Calculated properties

We ran DFT (r2SCAN) on Y8Si5C (I-4, tetragonal) and found that its unit cell volume is 652.8 Å³, its number of atoms in the cell is 28 and its volume per atom is 23.31 Å³.
We ran r2SCANh on NaBiTiO4 (P21/c) and found that its unit-cell volume (28 atoms) is 371.0 Å³ and its volume per atom is 13.25 Å³.
When BiS2 (C2/c, monoclinic) is calculated with DFT (PBEsol), the volume of the conventional unit cell is 586.5 Å³, the number of atoms in the cell is 24 and the volume per atom is 24.44 Å³.
When NiRhP (P4/nmm) is calculated with DFT (r2SCAN), the volume of the conventional unit cell (6 atoms) is 71.10 Å³ and the volume per atom is 11.85 Å³.
When OsK2O4 (C2/m, monoclinic) is calculated with DFT (r2SCAN), the cell volume V (28 atoms) is 507.4 Å³.
When LiAgH4N2 (Fdd2, orthorhombic) is calculated with PET-MAD-S 1.6 (machine-learned potential) (remark: doubtful: it relaxed to a cell whose proportions differ from the given one's by over 8%), the unit cell volume is 860.7 Å³ and the number of formula units Z is 8.
When pyrochlore Ta2Sn2O7 is calculated with HSEsol, the unit-cell volume (Z = 8) is 1173 Å³.
When AlAuHf (F-43m, cubic) is calculated with DFT (PBE), the cell volume is 248.6 Å³ and the number of formula units Z is 4.
When TiGeC2 (P63mc) is calculated with DFT (PBEsol), the volume of the unit cell is 99.37 Å³ and the number of formula units Z is 2.
When HgLi2SiS2Se2 (Fmm2, orthorhombic) is calculated with DFT-LDA, the unit cell volume (32 atoms) is 677.1 Å³ and the volume per atom is 21.16 Å³.
When HgF (Fm-3m) is calculated with rev-vdW-DF2, the unit-cell volume (8 atoms) is 143.0 Å³ and the volume per atom is 17.88 Å³.
When NpAc2Cs3Se6 (C2/m, monoclinic) is calculated with r2SCAN+rVV10, the unit cell volume is 883.7 Å³ and the number of atoms in the cell is 24.
We ran DFT (PBEsol) on Ca2OS (R-3m, rhombohedral) and found that its cell volume V (hexagonal axes) is 210.8 Å³, its number of formula units Z is 3 and its volume per atom is 17.57 Å³.
When ZnCd3Se2Te2 (P3m1, trigonal) is calculated with DFT-LDA, the unit cell volume (8 atoms) is 229.3 Å³.
We ran DFT (PBEsol) on Al3In (I4/mmm) and found that its unit cell volume (8 atoms) is 149.1 Å³ and its volume per atom is 18.64 Å³.
When Ga4InAs5 (R3m, rhombohedral) is calculated with GFN1-xTB (tight binding), the unit cell volume (hexagonal axes) is 727.4 Å³ and the number of formula units Z is 3.
When SnPd5 (R32, rhombohedral) is calculated with r2SCAN+SOC, the unit-cell volume (hexagonal axes, 18 atoms) is 281.2 Å³.
We ran DFT (r2SCAN) on PdBi2 (Cmce) and found that its volume of the conventional unit cell (Z = 4) is 309.4 Å³.
We ran DFT (r2SCAN) on TaGa2 (I41/amd) and found that its cell volume V is 383.0 Å³, its number of formula units Z is 8 and its volume per atom is 15.96 Å³.
When Fe6Al2C (P4/mmm) is calculated with DFT (r2SCAN), the unit cell volume (Z = 1) is 103.7 Å³.
When SnTi2 (P63/mmc, hexagonal) is calculated with DFT (PBEsol), the cell volume V is 106.1 Å³ and the number of formula units Z is 2.
We ran PET-OMAD-S (machine-learned potential) on Ge2STe (P21/m, monoclinic) and found that its unit cell volume is 182.3 Å³ and its number of formula units Z is 2.
We ran PBEsol+D3(BJ) on Al4SeS3 (Cm, monoclinic) and found that its unit-cell volume (16 atoms) is 341.0 Å³.
When Fe4O5 (Cmcm, orthorhombic) is calculated with r2SCAN+U, the unit cell volume is 362.9 Å³, the number of atoms in the cell is 36 and the volume per atom is 10.08 Å³.
We ran rigid-ion Morse (force field) on ZnMg3Si2O8 (R-3m, rhombohedral) and found that its conventional cell volume (hexagonal axes) is 403.3 Å³ and its number of formula units Z is 3.
We ran MACE-MPA-0 (machine-learned potential) on ZnSr2BaTe4 (P2/m, monoclinic) and found that its unit cell volume is 296.1 Å³ and its number of formula units Z is 1.
When Cs2MgCrH6 (P-3m1) is calculated with DFT (r2SCAN), the unit cell volume is 175.7 Å³ and the number of formula units Z is 1.
When CdAuSb (F-43m, cubic) is calculated with DFT (r2SCAN), the cell volume (12 atoms) is 288.1 Å³ and the volume per atom is 24.01 Å³.
When Ti3O (Cmmm, orthorhombic) is calculated with DFT (PBEsol), the volume of the unit cell is 104.3 Å³ and the number of formula units Z is 2.
When AlAg2MgBa (I-4m2, tetragonal) is calculated with DFT (r2SCAN), the volume of the conventional unit cell (Z = 2) is 249.9 Å³ and the volume per atom is 24.99 Å³.
When Ba2Pt2In (C2/c) is calculated with DFT (PBEsol), the unit-cell volume is 529.9 Å³, the number of formula units Z is 4 and the volume per atom is 26.50 Å³.
When ThTeF2 (Pmmn, orthorhombic) is calculated with rSCAN, the unit-cell volume is 155.6 Å³ and the number of formula units Z is 2.